{"compound": "In2Te2Se", "space_group": "Cc, no. 9", "system": "300 K", "method": "r²SCAN+rVV10", "lattice thermal conductivity within one 100 nm grain (a) [W/(m K)]": 1.3, "lattice thermal conductivity within one 100 nm grain (b) [W/(m K)]": 0.90, "lattice thermal conductivity within one 100 nm grain (c) [W/(m K)]": 1.4}
{"compound": "MgMn3Cr8O16", "space_group": "P-4m2", "method": "r²SCAN+U", "remark": "the magnetic order is undecided", "largest atomic moment [μB]": 4.02, "magnetisation [T]": 0.12, "lead of parallel spins over the best other order [meV per magnetic atom]": -25}
{"compound": "InPd2Ti2", "space_group": "P4/mbm, no. 127", "method": "DFT-r2SCAN", "quadrupole coupling size (Pd) [MHz]": 93.8, "highest NQR line (Pd) [MHz]": 25.7, "field gradient Vzz (In) [×10²¹ V/m²]": 8.76, "field gradient's asymmetry (In)": 0.00, "quadrupole coupling size (In) [MHz]": 163, "highest NQR line (In) [MHz]": 27.2}
{"compound": "SrAu2Ge2", "space_group": "I4/mmm", "method": "DFT-r2SCAN", "mean Bader basin volume (Sr) [Å³]": 18.8, "mean Bader basin volume (Au) [Å³]": 24.3, "mean Bader basin volume (Ge) [Å³]": 19.9}
{"compound": "h-BN", "system": "isolated sheet, 5 ML", "method": "DFT (LDA)", "surface electron affinity [eV]": 2.03, "experiment": "BN (cubic, F-43m): surface electron affinity -0.3 eV"}
{"compound": "SnIn3Au4Sr2", "space_group": "P-4m2, no. 115", "method": "DFT-r2SCAN", "reflectance (450 nm) [%]": 59, "reflectance (550 nm) [%]": 68, "reflectance (633 nm) [%]": 72, "reflectance (650 nm) [%]": 72}
{"compound": "V2CoO6", "space_group": "P2_1/c, no. 14", "method": "r²SCAN+U", "gap slope with pressure [meV/GPa]": -21.1, "calculated gap slope with log volume [eV]": 2.46, "calculated least direct gap slope with log volume [eV]": 2.47, "log moment slope with log volume": 0.09, "hydrostatic bulk modulus [GPa]": 117}
{"compound": "RhLaAs", "space_group": "P6_3/mmc, no. 194", "method": "DFT-r2SCAN", "reflectance (450 nm) [%]": 46, "reflectance (550 nm) [%]": 36, "reflectance (633 nm) [%]": 48, "reflectance (650 nm) [%]": 49}
{"compound": "InAg4Y", "space_group": "F-43m, no. 216", "method": "DFT-r2SCAN", "permittivity at 633 nm (ε1)": -24, "permittivity at 633 nm (ε2)": 34}
{"compound": "ordered Mg0.8Cd0.2Se", "space_group": "P3m1, no. 156", "system": "300 K", "method": "r²SCAN+rVV10", "median speed (heat carriers along the best direction) [km/s]": 1.5, "median lifetime (heat carriers along the best direction) [ps]": 23}
{"compound": "Cu2BiBa2S5", "space_group": "C2/m, no. 12", "system": "(010) slab, outermost layer Cu2BiBa2S5, subsurface Cu2BiBa2S5", "method": "DFT-r2SCAN", "work function [eV]": 4.22}
{"compound": "PuLaBr5", "space_group": "P2_1/m, no. 11", "method": "r²SCAN+rVV10", "mean Bader basin volume (La) [Å³]": 22.3, "mean Bader basin volume (Pu) [Å³]": 23.3, "mean Bader basin volume (Br) [Å³]": 34.7}